First-principles data

formula; space group; system; functional; remark; result; experiment
cesium uranyl tetrachloride (Cs₂UO₂Cl₄); C2/m; p-type transport; r2SCAN+SOC; The holes are so heavy that they may hop rather than move in bands, which the calculation assumes; "peak τ-scaled power factor σS²/τ at 300 K 7.4 ×10¹⁰ W/(m K² s); peak τ-scaled power factor σS²/τ at 600 K 9.1 ×10¹⁰ W/(m K² s); peak τ-scaled power factor σS²/τ at 900 K 10 ×10¹⁰ W/(m K² s)"; -
RbPb₂NpI₈; P2/m; -; r2SCAN+U; -; "Vzz(Rb) -0.89 ×10²¹ V/m²; asymmetry parameter η of the Rb EFG tensor 0.53; magnitude of the Rb quadrupole coupling constant 2.87 MHz; maximum rubidium nuclear quadrupole resonance (NQR) frequency 1.50 MHz; Vzz(Pb) -6.51 ×10²¹ V/m²; asymmetry parameter η of the Pb EFG tensor 0.48"; -
54R-ZnS; R3m; -; r2SCAN; -; "electron effective mass in the ab plane 0.21 m₀; electron effective mass along c 0.24 m₀"; ZnS (wurtzite, P63mc): electron mass = 0.28 m_e (in the basal plane), electron mass = 0.28 m_e (along c)
alpha-Zr₂N₂S; -; (0001) slab, half a plane of S termination above Zr; r2SCAN; -; directionally averaged tensile surface stress -0.6 N/m; -
Fe₇₈Si₁₃B₉ metallic glass; -; -; r2SCAN; a learned potential made the glass; "harmonic specific heat at 100 K 0.240 J g⁻¹ K⁻¹; harmonic specific heat at 150 K 0.340 J g⁻¹ K⁻¹; harmonic specific heat at 200 K 0.398 J g⁻¹ K⁻¹; harmonic specific heat at 250 K 0.432 J g⁻¹ K⁻¹; harmonic specific heat at 300 K 0.454 J g⁻¹ K⁻¹; harmonic specific heat at 400 K 0.478 J g⁻¹ K⁻¹"; -
Ba3Bi4O12; Im-3m; -; r2SCAN; -; net spin moment 0.00 μ_B/atom; -
ordered Sn₀.₅Ge₀.₅O₂; I4₁md; F_O defect, Wyckoff site 8b, x = 0, y = 0.19, z = 0.73, growth conditions minimizing the defect formation energy; r2SCAN with HSE06 band edges; further charges may be stable; "formation energy (charge +1, Fermi level at VBM) -2.34 eV; formation energy (charge 0, Fermi level at VBM) 0.70 eV"; -
Mg₂CdSnO₄; Imm2; -; SevenNet-0 (machine-learned potential); without LO-TO splitting; top zone-centre optical mode 549 cm^-1; -
VRu₂Ir₆; C2/m; -; r2SCAN; -; formation energy from the elements -0.19 eV per atom; -
La₃Co₂Ge₇; Cmmm; -; r2SCAN; -; "shear modulus of elasticity 52.6 GPa; modulus of elasticity 132 GPa; Poisson ratio 0.26; theoretical density 7.21 g/cm3; bulk modulus B 89.8 GPa; AU 0.12"; -
MnFe₂Co₃; P4/mmm; (203) slab; r2SCAN; -; surface energy σ 2.82 J m⁻²; -
α-trigermanium tetranitride; -; N_Ge defect, 6c (0.08, 0.51, 0); DD-RSH-CAM; further charges may be stable; "(+1/0) defect level above the top of the valence band 1.01 eV; (+1/0) defect level below the bottom of the conduction band 3.51 eV; (0/-1) defect level above the top of the valence band 3.27 eV; (0/-1) defect level below the bottom of the conduction band 1.26 eV"; -
Y2NiGa3; Pmm2; -; r2SCAN; -; "real relative permittivity (n² − k²) at 633 nm -7.1; ε2 at 633 nm 15"; -
CrZrCN; R3m; -; PET-OMat-S (machine-learned potential); not the ground state; formation energy from the elements -0.72 eV per atom; -
P63/mmc Hf(10-10) on Fm-3m BaSe(100); -; -; r2SCAN+rVV10 with HSE06 band edges; this method failed a lab check: a barrier's change between two metals on one substrate; "electron Schottky barrier 0.10 eV; hole Schottky barrier 2.57 eV"; -
ZrNiRhAl; F-43m; -; r2SCAN; -; "imaginary part of the interband dielectric function at 3 eV 18; imaginary part of the interband dielectric function at 5 eV 13"; -
Ba2LaZn2TaO8; P4/mmm; electrons; HSE06+SOC; -; "S (600 K, doping 1e+18 cm⁻³) -516 μV K⁻¹; S (600 K, doping 1e+19 cm⁻³) -318 μV K⁻¹; S (600 K, doping 1e+20 cm⁻³) -124 μV K⁻¹"; -
Ag2Te3Se4; C2/c; -; r2SCAN+rVV10; -; "shortest Te–Se bond length 2.51 Å; shortest Ag–Se bond length 2.66 Å"; -
HgSO4; Pmn21; electrons; r2SCAN+SOC; -; "S (600 K, doping 1e+18 cm⁻³) -462 μV K⁻¹; S (600 K, doping 1e+19 cm⁻³) -268 μV K⁻¹; S (600 K, doping 1e+20 cm⁻³) -103 μV K⁻¹"; -
diamond cubic elemental silicon; Fd-3m; nearest-neighbor Ge_Si–Naᵢ pair; r2SCAN; -; Eb for (Ge_Si–Naᵢ)[+1] from Ge_Si[0] + Naᵢ[+1] (energy cost of separating the pair) 0.06 eV; -
lanthanum copper oxyselenide (101) with an YCu₅(10-10) overlayer; -; -; r2SCAN+rVV10; -; "shortest film–substrate distance 2.18 Å; interfacial dipole 0.02 eV"; -
YPd₄; Imma; -; r2SCAN; -; cell volume per atom 17.0 Å³ per atom; -
Y₂Ni₂Ge₃; Cmcm; -; r2SCAN; -; "spectral reflectance R(λ) at 450 nm 45 %; spectral reflectance R(λ) at 550 nm 50 %; spectral reflectance R(λ) at 633 nm 49 %; spectral reflectance R(λ) at 650 nm 49 %"; -
SrTaO2N; Ama2; -; r2SCAN shifted to the HSE06 gap; -; "na(589 nm) 2.89; refractive index at 589 nm for light polarized along b 2.74; refractive index along the c axis at 589 nm 2.32"; -